crystal  symmetry  theory  remark  result  expt.
Mn$_3$Fe$_2$W(PO$_4$)$_6$  #1  r2SCAN+U  -  energy above hull (E$_{hull}$) 86 meV/atom; theoretical density 3.80 g cm⁻³  -
Tl$_2$TiW$_3$O$_{12}$  #166  DFT (r2SCAN)  -  energy above hull (E$_{hull}$) 26 meV/atom; E$_{coh}$ per atom 5.99 eV atom⁻¹; theoretical density 7.43 g cm⁻³; spin-orbit-corrected formation energy per atom -2.247 eV atom⁻¹  -
CrNpF6  C2/m  r2SCAN+U  -  energy above hull (E$_{hull}$) 99 meV/atom; theoretical density 5.09 g cm⁻³  -
C$_{20}$H$_{20}$N$_2$O$_8$Zn  #2  r2SCAN+rVV10  -  energy above hull (E$_{hull}$) 190 meV/atom; E$_{coh}$ per atom 4.98 eV atom⁻¹; theoretical density 1.80 g cm⁻³  -
C22H16N2O14  P-1  r2SCAN+rVV10  -  energy above hull (E$_{hull}$) 237 meV/atom; E$_{coh}$ per atom 5.24 eV atom⁻¹; theoretical density 1.75 g cm⁻³  -
BaGaH5  P21  DFT (r2SCAN)  -  energy above hull (E$_{hull}$) 0.0 meV/atom; E$_{coh}$ per atom 2.70 eV atom⁻¹; theoretical density 3.59 g cm⁻³  -
DyTm$_2$N$_3$  #164  DFT (r2SCAN)  4f levels left out  energy above hull (E$_{hull}$) 6 meV/atom; theoretical density 10.74 g cm⁻³  -
Hg2SnBr2  R-3m  r2SCAN+rVV10  -  energy above hull (E$_{hull}$) 135 meV/atom; E$_{coh}$ per atom 1.95 eV atom⁻¹; theoretical density 6.67 g cm⁻³; spin-orbit-corrected formation energy per atom -0.331 eV atom⁻¹  -
CsTl$_3$Br$_8$  #164  r2SCAN+rVV10  -  energy above hull (E$_{hull}$) 91 meV/atom; E$_{coh}$ per atom 2.47 eV atom⁻¹; theoretical density 3.95 g cm⁻³; spin-orbit-corrected formation energy per atom -0.810 eV atom⁻¹  -
Na2AgPdF6  P1  DFT (r2SCAN)  -  energy above hull (E$_{hull}$) 27 meV/atom; E$_{coh}$ per atom 3.48 eV atom⁻¹; theoretical density 4.39 g cm⁻³  -
RbRhF5  Imma  DFT (r2SCAN)  -  energy above hull (E$_{hull}$) 22 meV/atom; E$_{coh}$ per atom 3.69 eV atom⁻¹; theoretical density 3.90 g cm⁻³  -
Ag$_2$HgSiS$_4$  #31  DFT (r2SCAN)  -  energy above hull (E$_{hull}$) 0.0 meV/atom; E$_{coh}$ per atom 3.26 eV atom⁻¹; theoretical density 5.31 g cm⁻³; spin-orbit-corrected formation energy per atom -0.427 eV atom⁻¹  -
Fe3OF5  Pm  r2SCAN+U  -  energy above hull (E$_{hull}$) 27 meV/atom; theoretical density 4.37 g cm⁻³  -
NaLiThF$_6$  #102  DFT (r2SCAN)  -  energy above hull (E$_{hull}$) 109 meV/atom; E$_{coh}$ per atom 5.30 eV atom⁻¹; theoretical density 4.76 g cm⁻³; spin-orbit-corrected formation energy per atom -3.756 eV atom⁻¹  -
La$_2$Zr$_2$O$_5$S$_2$  #139  DFT (r2SCAN)  -  energy above hull (E$_{hull}$) 0.0 meV/atom; E$_{coh}$ per atom 6.99 eV atom⁻¹; theoretical density 5.07 g cm⁻³  -
S3 Sr1 Te1  P212121, orthorhombic  r2SCAN+rVV10  -  energy above hull (E$_{hull}$) 0.0 meV/atom; E$_{coh}$ per atom 3.77 eV atom⁻¹; theoretical density 4.14 g cm⁻³; spin-orbit-corrected formation energy per atom -1.028 eV atom⁻¹  -
SrSnO$_3$ (strontium stannate)  #20  DFT (r2SCAN)  -  energy above hull (E$_{hull}$) 117 meV/atom; E$_{coh}$ per atom 5.08 eV atom⁻¹; theoretical density 5.97 g cm⁻³; spin-orbit-corrected formation energy per atom -2.361 eV atom⁻¹  SrSnO3 (perovskite, Pnma): density 6.434 g/cm³ (from unit-cell volume)
La2S3  Pnma  r2SCAN+rVV10  -  energy above hull (E$_{hull}$) 0.0 meV/atom; E$_{coh}$ per atom 6.08 eV atom⁻¹; theoretical density 4.98 g cm⁻³  density 4.93 g/cm³ (type A); La2S3 (phase not stated): cohesive energy 6.04 eV per atom (heats of formation)
C$_{17}$H$_{12}$N$_2$  #2  r2SCAN+rVV10  -  energy above hull (E$_{hull}$) 217 meV/atom; E$_{coh}$ per atom 5.38 eV atom⁻¹; theoretical density 1.34 g cm⁻³  -
PuOCl (plutonium oxychloride)  #129  r2SCAN+U  -  energy above hull (E$_{hull}$) 0.0 meV/atom; theoretical density 8.84 g cm⁻³  density 8.81 g/cm³ (tetragonal, PbFCl type)
SbH  C2/m  r2SCAN+rVV10  -  energy above hull (E$_{hull}$) 72 meV/atom; E$_{coh}$ per atom 2.50 eV atom⁻¹; theoretical density 3.80 g cm⁻³; spin-orbit-corrected formation energy per atom 0.071 eV atom⁻¹  -
TlFeW$_2$O$_8$  #164  r2SCAN+U  -  energy above hull (E$_{hull}$) 45 meV/atom; theoretical density 6.01 g cm⁻³  -
Tl(H$_2$)(SeH)  #14  r2SCAN+rVV10  -  energy above hull (E$_{hull}$) 37 meV/atom; E$_{coh}$ per atom 2.53 eV atom⁻¹; theoretical density 5.24 g cm⁻³; spin-orbit-corrected formation energy per atom -0.089 eV atom⁻¹  -
Lu$_6$IrO$_{12}$  #148  DFT (r2SCAN)  -  energy above hull (E$_{hull}$) 0.0 meV/atom; E$_{coh}$ per atom 6.77 eV atom⁻¹; theoretical density 9.85 g cm⁻³; spin-orbit-corrected formation energy per atom -3.233 eV atom⁻¹  -